Computed values

compound	space group	theory	result
RhNiCo	I4mm	r²SCAN + SOC	magnetic anisotropy constant 1.40 MJ/m³; magnetic anisotropy energy 0.16 meV per magnetic atom; magnetic anisotropy field 2.9 T; magnetic hardness parameter 1.10; bound on the energy product 287 kJ/m³; spin magnetisation 1.20 T
FePd2	Immm	r²SCAN + SOC	magnetic anisotropy constant 1.05 MJ/m³; magnetic anisotropy energy 0.28 meV per magnetic atom; magnetic anisotropy field 2.5 T; magnetic hardness parameter 1.09; bound on the energy product 221 kJ/m³; spin magnetisation 1.05 T
Mn4ZrSc	F-43m	r²SCAN + SOC	magnetic anisotropy constant -0.73 MJ/m³; magnetic anisotropy energy -0.11 meV per magnetic atom
CrInSe3	P2_1/m	r²SCAN + SOC	magnetic anisotropy constant 0.037 MJ/m³; magnetic anisotropy energy 0.026 meV per magnetic atom
PtMnSc2C	P4/mmm	r²SCAN + SOC	magnetic anisotropy constant 0.44 MJ/m³; magnetic anisotropy energy 0.21 meV per magnetic atom
FeMnSi	P3m1	r²SCAN + SOC	magnetic anisotropy constant -0.16 MJ/m³; magnetic anisotropy energy -0.021 meV per magnetic atom; spin magnetisation 0.36 T
AuMnAsO	P4/nmm	r²SCAN + SOC	magnetic anisotropy constant -0.83 MJ/m³; magnetic anisotropy energy -0.39 meV per magnetic atom
Sn3MnK2O8	R3m	r²SCAN + SOC	magnetic anisotropy constant 0.018 MJ/m³; magnetic anisotropy energy 0.025 meV per magnetic atom
Ba4Mn3TiO12	R-3m	r²SCAN + SOC	magnetic anisotropy constant -0.17 MJ/m³; magnetic anisotropy energy -0.092 meV per magnetic atom
Cr3Sr2As2O2	I4/mmm	r²SCAN + SOC	magnetic anisotropy constant 0.54 MJ/m³; magnetic anisotropy energy 0.17 meV per magnetic atom
Mn2Ca3O7	I4/mmm	r²SCAN + SOC	magnetic anisotropy constant 0.046 MJ/m³; magnetic anisotropy energy 0.019 meV per magnetic atom
VCrIr6	P-6m2	r²SCAN + SOC	magnetic anisotropy constant 3.67 MJ/m³; magnetic anisotropy energy 2.5 meV per magnetic atom
Fe2Pd3Pt2	C2/m	r²SCAN + SOC	magnetic anisotropy constant 1.21 MJ/m³; magnetic anisotropy energy 0.38 meV per magnetic atom; magnetic anisotropy field 3.2 T; magnetic hardness parameter 1.28; bound on the energy product 185 kJ/m³; spin magnetisation 0.96 T
MnLuCsO3	Cmcm	r²SCAN + SOC	magnetic anisotropy constant 0.19 MJ/m³; magnetic anisotropy energy 0.14 meV per magnetic atom
KCrS2	R-3m	r²SCAN + SOC	magnetic anisotropy constant -0.043 MJ/m³; magnetic anisotropy energy -0.022 meV per magnetic atom; spin magnetisation 0.43 T
Co5Nb	Cmmm	r²SCAN + SOC	magnetic anisotropy constant 0.59 MJ/m³; magnetic anisotropy energy 0.052 meV per magnetic atom; magnetic anisotropy field 1.4 T; magnetic hardness parameter 0.80; bound on the energy product 231 kJ/m³; spin magnetisation 1.08 T